DFT results

Pb3Se2Br2 [No. 166] / HSE06+D3 / unit cell volume (hexagonal axes, 21 atoms) 637.1 Å³
Rb2TiNbSe6 [Cm] / r²SCAN+rVV10 / unit cell volume 552.6 Å³ / number of atoms in the cell 20
Si3GeO8 [No. 5] / PBE / cell volume 368.9 Å³ / number of formula units Z 2
NbMo3S8 [No. 187] / GFN1-xTB (tight binding) (remark: doubtful: it relaxed to a cell whose proportions differ from the given one's by over 8%) / unit cell volume (12 atoms) 208.6 Å³